Simulation summary

Task: estimate the r2SCAN meta-GGA result for hcp Mg(10-10) surface (terminated by Mg over Mg).
Answer: work function 3.68 eV
Experimentally, Mg (P63/mmc) has a work function of 3.64 eV (average of many determinations).

Task: estimate the HSE06 hybrid DFT result for tetragonal MoNiAu2(110) surface [P4mm] (t_film = 5.8 Å).
Answer: work function 4.62 eV

Task: estimate the r2SCAN meta-GGA result for rhombohedral Ir5Pt2(0001) surface [R-3m].
Answer: work function 5.55 eV

Q: What does r2SCAN meta-GGA give for rhombohedral Y2Co3Ni(10-11) surface [R-3m] (terminated by Y over Co2Ni)?
A: The work function is 2.48 eV.

Task: estimate the r2SCAN+rVV10 result for the (113) surface of KAu3In4 [P4/mmm].
Answer: work function 3.62 eV

Q: What does r2SCAN meta-GGA give for the (001) surface of Ta4Mn3Fe [Pmmm] (ending in TaMn over TaMn and TaMn)?
A: The work function is 4.85 eV.

Q: What does r2SCAN meta-GGA give for filled Re3B-type V3PN(100) surface (terminated by V3PN over V3PN)?
A: The work function is 3.91 eV.

Q: What does r2SCAN meta-GGA give for orthorhombic CaAl3(041) surface [Cmcm]?
A: The work function is 3.39 eV.

Q: What does r2SCAN meta-GGA give for orthorhombic MoRu6Al5(011) surface [Immm] (terminated by half a plane of Ru over Al, Ru, Al, Ru and Mo)?
A: The work function is 4.19 eV.

Q: What does DFT (PBEsol) give for trigonal Sc3HfSn2C2(11-20) surface [P3m1] (t_film = 8.3 Å)?
A: The work function is 3.34 eV.

Q: What does DFT (PBEsol) give for cubic Mo6IrSi(321) surface [Pm-3]?
A: The work function is 4.23 eV.

Task: estimate the r2SCAN meta-GGA result for tetragonal Ba3Bi2O7(110) surface [I4/mmm] (terminated by half a plane of O over Ba3Bi2O3).
Answer: work function 4.44 eV

Task: estimate the r2SCAN meta-GGA result for the (110) surface of LiRu2Si [Fm-3m].
Answer: work function 3.59 eV

Q: What does r2SCAN meta-GGA give for trigonal Zr2Nb(01-12) surface [P-3m1]?
A: The work function is 3.53 eV.

Q: What does r2SCAN+SOC give for tetragonal MgIn8(001) surface [I4/mmm] (t_film = 4.9 Å)?
A: The work function is 4.27 eV.

Q: What does r2SCAN meta-GGA give for hexagonal MnPtAl(10-10) surface [P63/mmc] (terminated by 2 Mn over PtAl)?
A: The work function is 3.83 eV.

Q: What does r2SCAN meta-GGA give for orthorhombic NbWB(151) surface [Cmcm]?
A: The work function is 3.93 eV.

Q: What does r2SCAN meta-GGA give for tetragonal UPd5Al2(114) surface [I4/mmm]?
A: The work function is 4.22 eV.

Task: estimate the r2SCAN meta-GGA result for tetragonal NdCr4Al8(110) surface [I4/mmm] (terminated by 2 Cr over 2 Al).
Answer: work function 4.07 eV

Q: What does HSE06 hybrid DFT give for a (110) film of Ba4Mg5Y (about 12 Å thick (on the ordered crystal's own axes), with Ca for the outermost Ba)?
A: The work function is 3.00 eV.

Task: estimate the r2SCAN meta-GGA result for orthorhombic NiIr2(110) surface [Immm] (terminated by NiIr2 over NiIr2).
Answer: work function 5.43 eV

Q: What does r2SCAN+rVV10 give for the (10-14) surface of Sc2S [R-3m]?
A: The work function is 3.17 eV.

Task: estimate the r2SCAN meta-GGA result for the (10-10) surface of Ba3Ga2Al3 [P63/mmc] (ending in 2 Ba over 2 Al).
Answer: work function 2.19 eV

Q: What does r2SCAN meta-GGA give for the (001) surface of LaAuGa [Imm2] (ending in La over La and 2 Au)?
A: The work function is 2.54 eV.